{"formula": "Bi4VTe7", "sg": "P-3m1", "xc": "r2SCAN+rVV10", "site-averaged V spin moment (incl. induced contributions) [Bohr magnetons]": 3}